| Crystal | Space group | Case | Functional | Remark | Result |
|---|---|---|---|---|---|
| Pd5Hg | Cmmm | - | MS-PBEl | - | volume per atom 15.5 Å³/atom |
| Hf2RhAu3 | P4mm | - | PBEsol+SOC | - | bulk resistivity at room temperature 48.0 micro-ohm cm |
| ScO2 | C2/m | holes | HSE06+SOC | - | maximum power factor divided by relaxation time at 300 K 19 ×10¹⁰ W/(m K² s); maximum power factor divided by relaxation time at 600 K 45 ×10¹⁰ W/(m K² s); maximum power factor divided by relaxation time at 900 K 63 ×10¹⁰ W/(m K² s) |
| CrPoCl | Pmmn | - | r2SCAN+rVV10 | - | closest Cr–Cl contact distance 2.37 Å; closest Cr–Po contact distance 2.84 Å |
| Fe2(HPO3)3 | P63/m | - | r2SCAN+U | - | average Bader volume of Fe 7.6 Å3; average Bader volume of H 11.0 Å3; average Bader volume of P 3.6 Å3; average Bader volume of O 16.0 Å3 |
| C6H6Cl2KNO3S | P21/c | - | r2SCAN+rVV10 | - | electron effective mass 3.50 m_0 |
| Co2S3 | Pbcn | - | r²SCAN | - | elastic stiffness constant C11 303 GPa; elastic stiffness constant C12 64.1 GPa; elastic stiffness constant C13 60.8 GPa; elastic stiffness constant C22 297 GPa; elastic stiffness constant C23 102 GPa; elastic stiffness constant C33 284 GPa |
| interstitial Cl at the SiO2/Si0.75Ge0.25(001) interface | - | sheet concentration of 1.66×10¹⁴ atoms/cm² | HSE06 | another sort of site lies lower; a nearly equal site gives another shift; this method puts another site lower; energies inside the insulator are largely the cost of charging the slab; a lone dopant may differ; an idealized interface; this method failed its lab check | E(interstitial in Si0.75Ge0.25 bulk) − E(main interface site) 1.92 eV; energy change on moving from the main interface site to an interstitial site in the interface -0.11 eV; relative total energy with the impurity replacing an interfacial O atom, main interface site as zero -0.40 eV |
| Hg3(BO3)2 | R-3c | - | r2SCAN+rVV10 | - | one-dimensional r.m.s. amplitude of vibration of mercury atoms at 0 K 0.037 Å; one-dimensional r.m.s. amplitude of vibration of boron atoms at 0 K 0.055 Å; one-dimensional r.m.s. amplitude of vibration of oxygen atoms at 0 K 0.062 Å |
| Hf3Ni4Bi2Sb2 | I-42m | - | r²SCAN | - | effective e_33 along the optimum direction 0.05 C/m²; maximum longitudinal piezoelectric strain coefficient 0.4 pC/N; max. shear d coefficient 1.1 pC/N; absolute hydrostatic piezoelectric constant d_h 0.0 pC/N; maximum g_33 over all directions 2.1 mV m/N; highest thickness coupling coefficient k_t² 0.0 % |
| Ag2MgMnO4 | P2/m | - | r2SCAN+U | - | formation energy from the elements -1.61 eV/atom |
| HfMnGe | P4/nmm | - | r²SCAN | - | modulus of elasticity in shear 81.3 GPa; Young's modulus E 183 GPa; Poisson ratio (ν) 0.12; mass per unit volume 10.1 g/cm3; K 81.1 GPa; A^U 0.29 |
| Bi4Ge3O12 | I4/mmm | +4.5% uniaxial strain along [110], other dimensions held | rev-vdW-DF2 | - | median photon energy of the optical transitions 5.848 eV; strain energy per atom 19.22 meV atom⁻¹; uniaxial stress σ (positive in tension) 11.12 GPa |
| Na3Ca(BO3)2 | P-3m1 | - | r²SCAN | - | theoretical E_g 0.00 eV |
| Ba2GeTe4 | Ama2 | - | r2SCAN+rVV10 | - | formation energy from the elements -1.23 eV/atom |
| Mn2V3O8 | C2/m | - | r2SCAN+U and HSE06 | - | centre of the most intense infrared absorption band 533 1/cm; infrared intensity I_IR of the strongest IR-active phonon 3495 km/mol; sum of infrared (IR) band intensities 15429 km/mol; max. polar LO freq. 817 1/cm |
| LaRh3B2 | P6/mmm | - | PBEsol | - | logarithmic average phonon frequency ω_log 15.9 meV; defect-free London length λ_L 50 nm; ξ_clean 86 nm; spread of SC gap Δ(k) over the FS 78 %; electron–phonon coupling constant times mean square phonon energy 515 meV² |
| Sc5Ga3 | P63/mcm | - | optB86b-vdW | - | net magnetization 0.00 μB/atom |
| Ta4Nb3Mo | P4/mmm | - | r²SCAN | - | average partial charge on tantalum by Bader partitioning 0.07 e; average partial charge on niobium by Bader partitioning 0.11 e; average partial charge on molybdenum by Bader partitioning -0.60 e |
| In5Bi2 | C2/m | - | r2SCAN+rVV10 | - | interband contribution to ε_2 at 0.5 eV 89; interband contribution to ε_2 at 0.75 eV 70; interband contribution to ε_2 at 1 eV 72; interband contribution to ε_2 at 1.25 eV 56; interband contribution to ε_2 at 1.5 eV 43; interband contribution to ε_2 at 2 eV 29 |
| Ti2O3F2 | C2/c | - | r²SCAN | - | Fröhlich α_e 3.63; binding energy of the large electron polaron 344.4 meV; Fröhlich hole–LO-phonon coupling constant α 3.45; Fröhlich polaron binding energy for holes 330.0 meV; mode-averaged longitudinal polar-optical phonon energy 91 meV; high-frequency relative permittivity used in polaron modelling 4.91 |
| Cr(PO4)(OH) | P-1 | - | r2SCAN+U | - | zz component of the H electric-field-gradient tensor in its principal axis system 3.51 ×10²¹ V/m²; asymmetry parameter η of the H EFG tensor 0.11; H quadrupolar coupling constant C_Q (absolute value) 0.242 MHz; maximum hydrogen nuclear quadrupole resonance (NQR) frequency 0.189 MHz; zz component of the P electric-field-gradient tensor in its principal axis system -1.37 ×10²¹ V/m²; asymmetry parameter η of the P EFG tensor 0.63 |
| YbNi4P2 | P42/mnm | - | r²SCAN | doubtful | density of states N(E) averaged over approximately E_F ± 0.4 eV 1.746 states/eV per atom |
| Sc3Ag3VSe8 | R-3m | - | HSE06 | doubtful: it includes the strain energy of another functional's geometry | formation energy from the elements -1.16 eV/atom |